Formula; Space group; Method; Result
HfO8SiTi2; Cmmm, no. 65; r2SCAN; "cell volume V (Z = 2) 245.2 Å³; volume per atom 10.21 Å³"
Al2C2MnV3; P3m1, no. 156; PET-OMat-S (machine-learned potential); "cell volume V (8 atoms) 94.18 Å³; volume per atom 11.77 Å³"
AlB8Mo3; P6/mmm, no. 191; r2SCAN; "cell volume V (Z = 1) 104.5 Å³; volume per atom 8.710 Å³"
AuBr2CsI2; P2_1/c, no. 14; r2SCAN+rVV10; cell volume V (Z = 2) 453.5 Å³
Pb2FeH6; Fm-3m; PBE; "cell volume V (Z = 4) 406.2 Å³; volume per atom 11.28 Å³"
LiNO2Y2; P-3m1, no. 164; r2SCAN; cell volume V (6 atoms) 78.30 Å³
Al4As5Ga; Cmc2_1, no. 36; HSE06; "cell volume V 918.4 Å³; number of formula units Z 4"
BeCd3Se2Te2; Fmm2, no. 42; PBEsol; "cell volume V 882.8 Å³; number of formula units Z 4; volume per atom 27.59 Å³"
AlAsC2Hf4; P-6m2, no. 187; PBEsol; "cell volume V (Z = 1) 126.9 Å³; volume per atom 15.87 Å³"
V3NiO8; Cm; r2SCAN+rVV10; "cell volume V 265.4 Å³; number of atoms in the cell 24"
GeHfN2Y2; P6_3/mmc, no. 194; r2SCAN; "cell volume V 194.0 Å³; number of atoms in the cell 12"
O6PbSrTi2; Fm-3m, no. 225; PBEsol; "cell volume V 478.8 Å³; number of formula units Z 4"
rocksalt yttrium mononitride; Fm-3m, no. 225; r2SCAN+rVV10; cell volume V (Z = 4) 116.6 Å³
GeHoNi; Pnma, no. 62; r2SCAN; "cell volume V 207.2 Å³; number of formula units Z 4"
α-nickel monosulfide; -; BEEF-vdW; "cell volume V (4 atoms) 56.12 Å³; volume per atom 14.03 Å³"
CaGe3O12Ti4; R-3, no. 148; r2SCAN; cell volume V (hexagonal axes, 120 atoms) 1571 Å³
Cu5MgZn4; P4/mmm, no. 123; r2SCAN; "cell volume V 129.6 Å³; number of formula units Z 1; volume per atom 12.96 Å³"
La4O5Te; I-4; r2SCAN; cell volume V (20 atoms) 400.0 Å³
CLu3P; Cmcm, no. 63; PET-OMAD-S (machine-learned potential); cell volume V (20 atoms) 368.9 Å³
FeGa4Ni; P4/mmm, no. 123; r2SCAN+rVV10; "cell volume V 89.64 Å³; number of formula units Z 1; volume per atom 14.94 Å³"
ordered CoGe0.5Si0.5; P2_1, no. 4; PET-OMat-S (machine-learned potential); "cell volume V 93.35 Å³; number of atoms in the cell 8"
CsTlGe2Te3; P213; r2SCAN+rVV10; "cell volume V 991.2 Å³; number of formula units Z 4"
RuSi4Zn; I4/mcm, no. 140; r2SCAN; "cell volume V 346.8 Å³; number of atoms in the cell 24"
Ca2O6ScTa; Pmm2, no. 25; MACE-MPA-0 (machine-learned potential); "cell volume V 136.1 Å³; number of formula units Z 1"
Li2AuSn; F-43m; PBEsol; "cell volume V 266.7 Å³; number of formula units Z 4"
NbO5Ta; P2/m, no. 10; PBEsol; "cell volume V 242.2 Å³; number of formula units Z 2; volume per atom 17.30 Å³"
CoFe6Sb4; P4/mmm, no. 123; r2SCAN; "cell volume V 198.6 Å³; number of atoms in the cell 11"
CdSiO3 (cadmium metasilicate); Pmn2_1, no. 31; PBE; "cell volume V 163.0 Å³; number of formula units Z 2"
CsF3V; P6_3/mmc, no. 194; r2SCAN+U; "cell volume V 183.5 Å³; number of atoms in the cell 10; volume per atom 18.35 Å³"
CoGe4La2Mn3; C222, no. 21; HSEsol; "cell volume V 383.9 Å³; number of atoms in the cell 20"
W2Mo2SeTe7; P3m1; rev-vdW-DF2; "cell volume V 297.2 Å³; number of atoms in the cell 12; volume per atom 24.77 Å³"
Ce2U4Co9B4; P6/mmm; r2SCAN; "cell volume V (Z = 1) 244.7 Å³; volume per atom 12.88 Å³"